First-principles data

PBEsol run on niobium titanium carbide NbTi3C4 (Pmmm) finished: volume of the conventional unit cell = 81.57 Å³, number of formula units Z = 1